Calculated properties

Crystal & Symmetry & Method & Result \\
\hline
VWP2 & Imm2 & r²SCAN+D3(BJ)-ATM & volume of the conventional unit cell (8 atoms) 109.5 Å³ \\
Ti3O3N2 & Cmcm & r²SCAN+U & unit-cell volume (32 atoms) 368.0 Å³ \\